SrMgCu$_2$Zn$_2$ (#164) was studied in r2SCAN+SOC, where its unit-cell volume equals 116.2 Å³ and its number of formula units Z equals 1.